First-principles data

r2SCAN, against HSE06's band edges predicts that the point defect Mo_Ta in Li5TaO5 (C2/m, no. 12) has a donor level below the CBM of 2.32 eV, a defect acceptor level above the valence band edge of 3.88 eV and an ionization energy of the deepest defect level, measured from the nearer band edge of 2.32 eV.

r2SCAN, against HSE06's band edges gives the point defect P_i in orthorhombic BaTiO3 a donor level below the CBM of 0.43 eV, a defect acceptor level above the valence band edge of 3.31 eV and an ionization energy of the deepest defect level, measured from the nearer band edge of 1.51 eV.

r2SCAN, against HSE06's band edges predicts that the point defect Co_i in BeGeN2 (Pna2_1, no. 33) has a donor level below the CBM of 1.59 eV, a defect acceptor level above the valence band edge of 3.72 eV and an ionization energy of the deepest defect level, measured from the nearer band edge of 1.59 eV.